DFT results

Calculations on La6InAl3Se14 (P3) with DFT-r2SCAN yield a formation energy of -1.77 eV atom⁻¹.
With BEEF-vdW, we obtain for orthorhombic NbTa5Mo6 (Immm) (remark: doubtful: it includes the strain energy of another functional's geometry) a formation energy of -0.18 eV atom⁻¹.
With MACE-MPA-0 (machine-learned potential), we obtain for AuS (P63/mmc) (remark: doubtful: it includes the strain energy of another functional's geometry) a formation energy of 0.33 eV atom⁻¹.
Calculations on orthorhombic SrNiIn (Pnma) with r2SCAN+rVV10 yield a formation energy of -0.26 eV atom⁻¹.
With DFT-r2SCAN, we obtain for orthorhombic Sr2Ag5Al5 (Amm2) a formation energy of -0.29 eV atom⁻¹.
With r2SCAN+D3(BJ)-ATM+SOC, we obtain for orthorhombic CsRb2KH4 (Cmmm) a formation energy of -0.29 eV atom⁻¹.
Calculations on rhombohedral Cs2TlScI6 (R-3) with r2SCAN+rVV10 yield a formation energy of -1.44 eV atom⁻¹.
With r2SCAN+rVV10, we obtain for orthorhombic GeI3Br (Pmn21) a formation energy of -0.37 eV atom⁻¹.
With DFT-r2SCAN, we obtain for Sc5Ni2Pd (I4/mcm) a formation energy of -0.47 eV atom⁻¹.
Calculations on trigonal Zr2TiOs3 (P-3m1) with DFT-PBEsol yield a formation energy of -0.56 eV atom⁻¹.
Calculations on monoclinic TaWTiS6 (Cm) with BEEF-vdW (remark: doubtful: it includes the strain energy of another functional's geometry) yield a formation energy of -1.01 eV atom⁻¹.
Calculations on W2PdPt3 (Pmm2) with DFT-r2SCAN yield a formation energy of -0.28 eV atom⁻¹.
Calculations on wurtz-stannite Cu2MgSiS4 with r2SCAN0 yield a formation energy of -0.96 eV atom⁻¹.
Calculations on orthorhombic AgCuPtS2 (Pmm2) with r2SCAN+rVV10 yield a formation energy of -0.29 eV atom⁻¹.
With DFT-r2SCAN, we obtain for tetragonal ScHf4Fe5 (P4/mmm) a formation energy of -0.08 eV atom⁻¹.
With DFT-r2SCAN, we obtain for rhombohedral NaFeF6 (R-3) a formation energy of -2.25 eV atom⁻¹.
With r2SCAN+U, we obtain for Rb3NaPu2O9 (P-3m1) a formation energy of -2.24 eV atom⁻¹.
Calculations on CuAu-type MgIn with DFT-r2SCAN yield a formation energy of -0.14 eV atom⁻¹.
Calculations on rhombohedral In2Ga2SbAs3 (R3m) with PET-OMat-S (machine-learned potential) yield a formation energy of -0.22 eV atom⁻¹.
With DFT (LDA), we obtain for trigonal IrPtAl2 (P-3m1) (3/3 superlattice) (remark: doubtful: it includes the strain energy of another functional's geometry) a formation energy of -0.95 eV atom⁻¹.
With PET-MAD-S 1.6 (machine-learned potential), we obtain for tetragonal BaZrN2 (I-42d) a formation energy of -1.48 eV atom⁻¹.
With SCAN, we obtain for orthorhombic BaSrZr2O6 (Amm2) a formation energy of -3.66 eV atom⁻¹.
With r2SCAN+U+rVV10, we obtain for monoclinic Cu5CrCl12 (C2/m) a formation energy of -0.88 eV atom⁻¹.
With DFT-r2SCAN, we obtain for orthorhombic V2Rh3Ir3 (Amm2) a formation energy of -0.50 eV atom⁻¹.